Calculated properties

| Crystal | Symmetry | System | Theory | Remark | Result |
|---|---|---|---|---|---|
| Cd<sub>4</sub>BeSe<sub>5</sub> | #82 | electrons in the conduction band | HSE06 with spin–orbit coupling | - | largest ratio of power factor to scattering time at 300 K 1.5 ×10¹⁰ W/(m K² s); largest ratio of power factor to scattering time at 600 K 4.0 ×10¹⁰ W/(m K² s); largest ratio of power factor to scattering time at 900 K 7.2 ×10¹⁰ W/(m K² s) |
| BaCuSeF | #129 | electrons in the conduction band | HSE06 with spin–orbit coupling | - | peak τ-scaled power factor σS²/τ at 600 K under the constraint abs(S) ≥ 100 μV K⁻¹ 11 ×10¹⁰ W/(m K² s); peak τ-scaled power factor σS²/τ at 900 K under the constraint abs(S) ≥ 100 μV K⁻¹ 23 ×10¹⁰ W/(m K² s) |
| LaY<sub>7</sub>O<sub>12</sub> | #24 | electrons in the conduction band | r2SCAN with spin–orbit coupling | - | largest ratio of power factor to scattering time at 300 K 3.0 ×10¹⁰ W/(m K² s); largest ratio of power factor to scattering time at 600 K 7.9 ×10¹⁰ W/(m K² s); largest ratio of power factor to scattering time at 900 K 12 ×10¹⁰ W/(m K² s) |
| delafossite CuGaO<sub>2</sub> | #166 | electrons in the conduction band | r2SCAN with spin–orbit coupling | - | largest ratio of power factor to scattering time at 300 K 3.0 ×10¹⁰ W/(m K² s); largest ratio of power factor to scattering time at 600 K 8.3 ×10¹⁰ W/(m K² s); largest ratio of power factor to scattering time at 900 K 15 ×10¹⁰ W/(m K² s) |
| CaAgVO<sub>4</sub> | #62 | electrons in the conduction band | HSE06 with spin–orbit coupling | - | largest ratio of power factor to scattering time at 300 K 8.4 ×10¹⁰ W/(m K² s); largest ratio of power factor to scattering time at 600 K 17 ×10¹⁰ W/(m K² s); largest ratio of power factor to scattering time at 900 K 22 ×10¹⁰ W/(m K² s) |
| BaAgAuSiTe<sub>4</sub> | #5 | electrons in the conduction band | r2SCAN with spin–orbit coupling | The undoped crystal's own electrons and holes change the coefficient by 10 μV/K or more up to 10¹⁸ per cm³ at 300 K, up to 10¹⁹ at 600 K and up to 10²⁰ at 900 K, and the second set's often at heavier doping and lower temperature too. Those values, of which some even have their sign reversed, hang on the gap, and on giving electrons and holes the same relaxation time. r2SCAN usually makes a gap too narrow. HSE06 gives these bands a gap of 0.44 eV | largest ratio of power factor to scattering time at 300 K 4.4 ×10¹⁰ W/(m K² s); largest ratio of power factor to scattering time at 600 K 11 ×10¹⁰ W/(m K² s); largest ratio of power factor to scattering time at 900 K 17 ×10¹⁰ W/(m K² s) |
| skutterudite ThOs<sub>4</sub>As<sub>12</sub> | - | free holes | HSE06 with spin–orbit coupling | - | peak τ-scaled power factor σS²/τ at 300 K under the constraint abs(S) ≥ 100 μV K⁻¹ 2.6 ×10¹⁰ W/(m K² s) |
| Ba<sub>2</sub>SrB<sub>2</sub>S<sub>6</sub> | #12 | free holes | r2SCAN with spin–orbit coupling | - | largest ratio of power factor to scattering time at 300 K 9.9 ×10¹⁰ W/(m K² s); largest ratio of power factor to scattering time at 600 K 24 ×10¹⁰ W/(m K² s); largest ratio of power factor to scattering time at 900 K 35 ×10¹⁰ W/(m K² s) |
| PtGeS<sub>3</sub> | #12 | electrons in the conduction band | HSE06 with spin–orbit coupling | - | largest ratio of power factor to scattering time at 600 K 23 ×10¹⁰ W/(m K² s) |
| Ba<sub>2</sub>PdTiO<sub>6</sub> | #225 | free holes | r2SCAN with spin–orbit coupling | The undoped crystal's own electrons and holes change the coefficient by 10 μV/K or more up to 10¹⁹ per cm³ at 600 K and up to 10²⁰ at 900 K, and the second set's often at heavier doping and lower temperature too. Those values, of which some even have their sign reversed, hang on the gap, and on giving electrons and holes the same relaxation time. r2SCAN usually makes a gap too narrow. HSE06 gives these bands a gap of 2.05 eV | largest ratio of power factor to scattering time at 300 K 22 ×10¹⁰ W/(m K² s); largest ratio of power factor to scattering time at 600 K 47 ×10¹⁰ W/(m K² s); largest ratio of power factor to scattering time at 900 K 58 ×10¹⁰ W/(m K² s) |
| RbBe<sub>2</sub>F<sub>5</sub> | #5 | electrons in the conduction band | HSE06 with spin–orbit coupling | - | largest ratio of power factor to scattering time at 300 K 3.2 ×10¹⁰ W/(m K² s); largest ratio of power factor to scattering time at 600 K 9.0 ×10¹⁰ W/(m K² s); largest ratio of power factor to scattering time at 900 K 16 ×10¹⁰ W/(m K² s) |
| BaSe2S | P-421m | electrons | r2SCAN with spin–orbit coupling | - | largest ratio of power factor to scattering time at 300 K 6.4 ×10¹⁰ W/(m K² s); largest ratio of power factor to scattering time at 600 K 21 ×10¹⁰ W/(m K² s); largest ratio of power factor to scattering time at 900 K 38 ×10¹⁰ W/(m K² s) |